DFT results

Tl(0001) in contact with Si-ended Mo3Si(110)
functional: r²SCAN+rVV10
work of separation: 1.38 J m-2
work of adhesion (limited to the metal's work of cohesion): 0.94 J m-2
wetting angle θ: 0 deg
separation between the metal and substrate slabs: 2.30 angstrom